Simulation summary

Crystal; Space group; Functional; Result; experimental value
Ag12 In3 Mg1; P4/mmm; r2SCAN; "energy above the convex hull 9 meV atom⁻¹; energy of cohesion 2.77 eV/atom; DOS(EF) 0.28 per eV per atom; bare Sommerfeld coefficient 10.7 mJ/(mol K²); ρ_calc 9.52 g/cc"; -
CsRb2AuO; P4/mmm; r2SCAN+rVV10; "energy above the convex hull 56 meV atom⁻¹; energy of cohesion 2.57 eV/atom; DOS(EF) 0.14 per eV per atom; bare Sommerfeld coefficient 1.70 mJ/(mol K²); ρ_calc 5.05 g/cc; formation energy with SOC -0.727 eV/atom"; -
Ag2 Pd3 Pt3; C2/m; r2SCAN; "energy above the convex hull 45 meV atom⁻¹; energy of cohesion 4.40 eV/atom; DOS(EF) 1.19 per eV per atom; bare Sommerfeld coefficient 22.48 mJ/(mol K²); ρ_calc 14.94 g/cc; formation energy with SOC -0.018 eV/atom"; -
In1 Ir1 La3; Cm; r2SCAN; "energy above the convex hull 53 meV atom⁻¹; energy of cohesion 4.89 eV/atom; DOS(EF) 0.74 per eV per atom; bare Sommerfeld coefficient 8.70 mJ/(mol K²); ρ_calc 8.01 g/cc; formation energy with SOC -0.617 eV/atom"; -
Ga9 Pd2 Sc3; Immm; r2SCAN; "energy above the convex hull 7 meV atom⁻¹; energy of cohesion 3.88 eV/atom; DOS(EF) 0.22 per eV per atom; bare Sommerfeld coefficient 7.1 mJ/(mol K²); ρ_calc 6.93 g/cc"; -
Sr2Au3GaGe4; P-4m2; r2SCAN; "energy above the convex hull 27 meV atom⁻¹; energy of cohesion 3.72 eV/atom; DOS(EF) 0.25 per eV per atom; bare Sommerfeld coefficient 5.8 mJ/(mol K²); ρ_calc 8.73 g/cc; formation energy with SOC -0.512 eV/atom"; -
P6 Pa1 Sr3 Th2; C2/m; r2SCAN+rVV10; "energy above the convex hull 9 meV atom⁻¹; energy of cohesion 5.45 eV/atom; DOS(EF) 0.41 per eV per atom; bare Sommerfeld coefficient 11.5 mJ/(mol K²); ρ_calc 5.95 g/cc; formation energy with SOC -1.565 eV/atom"; -
Br6 Na1 Sb1 Tl1; P312; r2SCAN+rVV10; "energy above the convex hull 58 meV atom⁻¹; energy of cohesion 2.56 eV/atom; DOS(EF) 0.50 per eV per atom; bare Sommerfeld coefficient 10.53 mJ/(mol K²); ρ_calc 4.53 g/cc; formation energy with SOC -0.858 eV/atom"; -
Au4 Cu1 Mg2 Y1; R-3m; r2SCAN; "energy above the convex hull 96 meV atom⁻¹; energy of cohesion 3.70 eV/atom; DOS(EF) 0.36 per eV per atom; bare Sommerfeld coefficient 6.88 mJ/(mol K²); ρ_calc 11.06 g/cc; formation energy with SOC -0.567 eV/atom"; -
AgSc2S4; Fd-3m; r2SCAN; "energy above the convex hull 75 meV atom⁻¹; energy of cohesion 4.78 eV/atom; DOS(EF) 0.41 per eV per atom; bare Sommerfeld coefficient 6.79 mJ/(mol K²); ρ_calc 3.56 g/cc"; -
CaIrBi2; P4/nmm; r2SCAN+rVV10; "energy above the convex hull 92 meV atom⁻¹; energy of cohesion 4.13 eV/atom; DOS(EF) 0.46 per eV per atom; bare Sommerfeld coefficient 4.36 mJ/(mol K²); ρ_calc 10.9 g/cc; formation energy with SOC -0.357 eV/atom"; -
In1 S6 Ti3; P-3m1; r2SCAN+rVV10; "energy above the convex hull 62 meV atom⁻¹; energy of cohesion 4.97 eV/atom; DOS(EF) 0.31 per eV per atom; bare Sommerfeld coefficient 7.3 mJ/(mol K²); ρ_calc 3.80 g/cc"; -
MgAg3In3; R-3; r2SCAN; "energy above the convex hull 26 meV atom⁻¹; energy of cohesion 2.59 eV/atom; DOS(EF) 0.24 per eV per atom; bare Sommerfeld coefficient 3.99 mJ/(mol K²); ρ_calc 7.40 g/cc"; -
S6 Si1 Ta3; P6_3/mcm; r2SCAN; "energy above the convex hull 84 meV atom⁻¹; energy of cohesion 5.65 eV/atom; DOS(EF) 0.25 per eV per atom; bare Sommerfeld coefficient 5.9 mJ/(mol K²); ρ_calc 6.77 g/cc; formation energy with SOC -1.019 eV/atom"; -
TaNiGe; P4/nmm; r2SCAN; "energy above the convex hull 52 meV atom⁻¹; energy of cohesion 5.89 eV/atom; DOS(EF) 0.46 per eV per atom; bare Sommerfeld coefficient 3.24 mJ/(mol K²); ρ_calc 12.26 g/cc; formation energy with SOC -0.400 eV/atom"; -
Ni1 Zr1; Pnma; r2SCAN; "energy above the convex hull 11 meV atom⁻¹; energy of cohesion 5.62 eV/atom; DOS(EF) 0.58 per eV per atom; bare Sommerfeld coefficient 2.76 mJ/(mol K²); ρ_calc 7.52 g/cc"; "Ni1 Zr1 (B33 (CrB type), Cmcm): cohesive energy = 5.88 eV per atom; Ni1 Zr1 (CrB type, Cmcm): Sommerfeld coefficient = 4 mJ/(mol K²)"
B3 Mo1 V1; Cmcm; r2SCAN; "energy above the convex hull 16 meV atom⁻¹; energy of cohesion 6.43 eV/atom; DOS(EF) 0.38 per eV per atom; bare Sommerfeld coefficient 4.50 mJ/(mol K²); ρ_calc 6.76 g/cc"; -
CePt2In2; P21/m; r2SCAN; "energy above the convex hull 0.0 meV atom⁻¹; energy of cohesion 4.94 eV/atom; DOS(EF) 0.66 per eV per atom; bare Sommerfeld coefficient 7.80 mJ/(mol K²); ρ_calc 11.95 g/cc; formation energy with SOC -0.886 eV/atom"; -
Au1 Ca2 Cu3 Sn4; P-4m2; r2SCAN; "energy above the convex hull 59 meV atom⁻¹; energy of cohesion 3.58 eV/atom; DOS(EF) 0.35 per eV per atom; bare Sommerfeld coefficient 8.2 mJ/(mol K²); ρ_calc 7.19 g/cc; formation energy with SOC -0.355 eV/atom"; -
CoNSe; C2/m; r2SCAN+rVV10; "energy above the convex hull 97 meV atom⁻¹; energy of cohesion 4.28 eV/atom; DOS(EF) 0.42 per eV per atom; bare Sommerfeld coefficient 3.00 mJ/(mol K²); ρ_calc 4.28 g/cc"; -
Ag1 Mg4 Zn2; R-3m; r2SCAN; "energy above the convex hull 75 meV atom⁻¹; energy of cohesion 1.88 eV/atom; DOS(EF) 0.31 per eV per atom; bare Sommerfeld coefficient 5.18 mJ/(mol K²); ρ_calc 4.11 g/cc"; -
Ag1 La3 Ni1; C2/m; r2SCAN; "energy above the convex hull 14 meV atom⁻¹; energy of cohesion 4.09 eV/atom; DOS(EF) 0.81 per eV per atom; bare Sommerfeld coefficient 9.60 mJ/(mol K²); ρ_calc 6.78 g/cc"; -
Nb1 Ta2 Ti1; Fm-3m; r2SCAN; "energy above the convex hull 61 meV atom⁻¹; energy of cohesion 6.70 eV/atom; DOS(EF) 1.40 per eV per atom; bare Sommerfeld coefficient 13.20 mJ/(mol K²); ρ_calc 11.69 g/cc; formation energy with SOC 0.048 eV/atom"; -
C4 Ti1 V5; C2/m; r2SCAN; "energy above the convex hull 80 meV atom⁻¹; energy of cohesion 6.45 eV/atom; DOS(EF) 0.52 per eV per atom; bare Sommerfeld coefficient 12.2 mJ/(mol K²); ρ_calc 5.55 g/cc"; -
HfCoSi; P4/nmm; r2SCAN; "energy above the convex hull 33 meV atom⁻¹; energy of cohesion 6.02 eV/atom; DOS(EF) 0.71 per eV per atom; bare Sommerfeld coefficient 5.01 mJ/(mol K²); ρ_calc 10.16 g/cc; formation energy with SOC -0.774 eV/atom"; -
C6 Fe2 La3; P2_1/m; r2SCAN; "energy above the convex hull 48 meV atom⁻¹; energy of cohesion 6.29 eV/atom; DOS(EF) 0.27 per eV per atom; bare Sommerfeld coefficient 7.2 mJ/(mol K²); ρ_calc 6.04 g/cc"; -
Al1 Ir2 Sr2; Immm; r2SCAN; "energy above the convex hull 57 meV atom⁻¹; energy of cohesion 4.80 eV/atom; DOS(EF) 0.37 per eV per atom; bare Sommerfeld coefficient 4.40 mJ/(mol K²); ρ_calc 8.57 g/cc; formation energy with SOC -0.499 eV/atom"; -
Mo2 Nb1 Ti1; P4/mmm; r2SCAN; "energy above the convex hull 56 meV atom⁻¹; energy of cohesion 5.66 eV/atom; DOS(EF) 1.33 per eV per atom; bare Sommerfeld coefficient 12.56 mJ/(mol K²); ρ_calc 8.53 g/cc"; -
Ru3 Ta1; Pm-3m; r2SCAN; "energy above the convex hull 65 meV atom⁻¹; energy of cohesion 6.91 eV/atom; DOS(EF) 1.02 per eV per atom; bare Sommerfeld coefficient 9.64 mJ/(mol K²); ρ_calc 13.85 g/cc; formation energy with SOC -0.205 eV/atom"; -
Ge13 Pt4 Y3; R3c; r2SCAN; "energy above the convex hull 95 meV atom⁻¹; energy of cohesion 4.79 eV/atom; DOS(EF) 0.27 per eV per atom; bare Sommerfeld coefficient 12.8 mJ/(mol K²); ρ_calc 8.93 g/cc; formation energy with SOC -0.512 eV/atom"; -
Ga1 Mn5 Ti6; Immm; r2SCAN; "energy above the convex hull 26 meV atom⁻¹; energy of cohesion 4.10 eV/atom; DOS(EF) 0.89 per eV per atom; bare Sommerfeld coefficient 25.3 mJ/(mol K²); ρ_calc 6.00 g/cc"; -
Mo3Mn3B4; Amm2; r2SCAN; "energy above the convex hull 25 meV atom⁻¹; energy of cohesion 5.58 eV/atom; DOS(EF) 0.31 per eV per atom; bare Sommerfeld coefficient 7.4 mJ/(mol K²); ρ_calc 8.02 g/cc"; -